First-principles data

monoclinic double perovskite Lu2NiMnO6 by harmonic phonons (r2SCAN+U, with PBEsol+U's Born charges) => ratio of the lowest phonon gap's upper edge to its lower (1 if there is no gap) by r2SCAN+U 1, zero-point energy by r2SCAN+U 65.7 meV per atom, vibrational entropy at 298 K by r2SCAN+U 192 J/(mol K), harmonic heat capacity at 298 K by r2SCAN+U 192 J/(mol K)
Eu1 Li1 P1 S4 (I4_1/acd) by r²SCAN => isochoric heat capacity (50 K) 44.8 J/(mol K), isochoric heat capacity (100 K) 85.4 J/(mol K), isochoric heat capacity (200 K) 130.2 J/(mol K), isochoric heat capacity (298 K) 149.8 J/(mol K), isochoric heat capacity (600 K) 167.3 J/(mol K), isochoric heat capacity (1000 K) 172.2 J/(mol K)
Sc3Ni5Cu7Cd3 intermetallic (P3m1) by r2SCAN, quasi-harmonic to first order, at constant pressure, with the electrons' part, if any => heat capacity at constant pressure at 300 K by r2SCAN 441 J/(mol K)
Pt1 S2 Se2 V1 (C2/m), 2D sheet, 2 layers by PBEsol+DMFT => electronic heat capacity coefficient γ 17.844 mJ/(mol K²)
C1 Ge1 Si1 Y4 (Cmcm) by r²SCAN => energy above hull 45 meV/atom, cohesive energy 5.40 eV/atom, states at Fermi level 0.07 per eV per atom, unenhanced Sommerfeld coefficient 1.19 mJ/(mol K²), density 4.69 g/cm³
hcp niobium (Nb) (P6_3/mmc) by PBEsol+DMFT => electronic heat capacity coefficient γ 3.780 mJ/(mol K²) [measured: Nb (Im-3m): Sommerfeld coefficient = 7.6 mJ/(mol K²) (low-temperature heat capacity)]
Y3Zn4Ge4 (yttrium zinc germanide) (Immm) by r²SCAN => energy above hull 47 meV/atom, cohesive energy 3.67 eV/atom, states at Fermi level 0.25 per eV per atom, unenhanced Sommerfeld coefficient 6.6 mJ/(mol K²), density 6.44 g/cm³
Sc3NiSn2 intermetallic (Pnma) by r²SCAN => energy above hull 41 meV/atom, cohesive energy 4.54 eV/atom, states at Fermi level 0.40 per eV per atom, unenhanced Sommerfeld coefficient 5.70 mJ/(mol K²), density 5.63 g/cm³, formation energy with spin-orbit coupling -0.661 eV/atom
Ga2TaSbO8 (Cmmm) by r²SCAN => vibrational entropy (50 K) 11 J/(mol K), vibrational entropy (100 K) 46 J/(mol K), vibrational entropy (200 K) 131 J/(mol K), vibrational entropy (298 K) 209 J/(mol K), vibrational entropy (600 K) 385 J/(mol K), vibrational entropy (1000 K) 529 J/(mol K)
Sr2NiSi3 (strontium nickel silicide) (Pmm2) by PBEsol+DMFT => electronic heat capacity coefficient γ 5.328 mJ/(mol K²)
La2NiPd (Amm2) by r²SCAN => energy above hull 19 meV/atom, cohesive energy 4.69 eV/atom, states at Fermi level 0.74 per eV per atom, unenhanced Sommerfeld coefficient 7.00 mJ/(mol K²), density 7.58 g/cm³
Hf9In2Ga intermetallic (P4/mmm) by r²SCAN => energy above hull 35 meV/atom, cohesive energy 5.61 eV/atom, states at Fermi level 0.72 per eV per atom, unenhanced Sommerfeld coefficient 20.3 mJ/(mol K²), density 12.59 g/cm³, formation energy with spin-orbit coupling -0.202 eV/atom
NiAl6 intermetallic (P-1) by PBEsol+DMFT => electronic heat capacity coefficient γ 5.803 mJ/(mol K²)
MnFe3Si4 (manganese iron silicide) (R3) by PBEsol+DMFT at 600 K with a fixed double counting => magnetic ions' share of the states at the poorer edge of the gap by DMFT, taken as 0 if there is no gap or a wide band sets it 0.00 %, electronic heat capacity coefficient by DMFT 32.16 mJ/(mol K²)
Mg2ZrRh intermetallic (I4/mmm) by r²SCAN => energy above hull 59 meV/atom, cohesive energy 4.02 eV/atom, states at Fermi level 0.47 per eV per atom, unenhanced Sommerfeld coefficient 4.44 mJ/(mol K²), density 5.18 g/cm³
BaNp(PO4)2 (C2/c) by r²SCAN => vibrational entropy (50 K) 24 J/(mol K), vibrational entropy (100 K) 72 J/(mol K), vibrational entropy (200 K) 161 J/(mol K), vibrational entropy (298 K) 234 J/(mol K), vibrational entropy (600 K) 398 J/(mol K), vibrational entropy (1000 K) 539 J/(mol K)